Computed values

crystal & space group & case & method & remark & result \\
\hline
Al3 Cu1 Se5 & P1 & holes & HSE06+SOC & - & Seebeck coefficient α for a doping density of 1e+18/cm³ at 300 K 539 μV/K; Seebeck coefficient α for a doping density of 1e+19/cm³ at 300 K 344 μV/K; Seebeck coefficient α for a doping density of 1e+20/cm³ at 300 K 177 μV/K; Seebeck coefficient α for a doping density of 1e+21/cm³ at 300 K 89 μV/K \\
C2 Hf4 Sn1 Zn1 & P-6m2 & - & DFT-r2SCAN & - & reflectivity for light of wavelength 450 nm 41 %; reflectivity for light of wavelength 550 nm 49 %; reflectivity for light of wavelength 633 nm 55 %; reflectivity for light of wavelength 650 nm 53 % \\
SiSSe & Ima2 & -1% biaxial strain in the (010) plane & r2SCAN+D3(BJ) & without LO-TO splitting & top zone-centre optical mode 595 cm^-1 \\
hexagonal WC(10-10)/monoclinic HfO$_2$(11-1) & - & - & r2SCAN+rVV10 & this method failed a lab check: work of separation & interfacial work of separation 1.25 J m⁻² \\
ScMn3P3 & R3m & - & r2SCAN+rVV10 & - & ρ 4.28 g/cc; atomisation energy per atom 4.43 eV atom⁻¹; total density of states (TDOS) at E$_F$ 0.143 per eV per atom \\
(2 0 1)-oriented Ba5 Sb4 surface & Cmce & top layer a half-occupied layer of Ba, then Ba and 2 Sb & r2SCAN+rVV10 & - & perpendicular relaxation of the outermost barium atoms away from the slab's central plane -0.33 Å \\
Co1 Er1 Si1 & Pnma & - & DFT-r2SCAN & - & stiffness coefficient c$_{44}$ 91.5 GPa; stiffness coefficient c$_{55}$ 66.3 GPa; stiffness coefficient c$_{66}$ 86.3 GPa \\
Sm2GeB2O8 & Pbcn & - & DFT-r2SCAN & - & ΔH$_f$ -3.00 eV atom⁻¹ \\